Simulation summary

crystal	symmetry	functional	birefringence at 589 nm (if below the direct band gap)	refractive index at 589 nm (for photon energies below the direct gap)
WSe2	P63/mmc	r²SCAN with independent particles and HSE06's gap, at 589 nm	1.129	4.30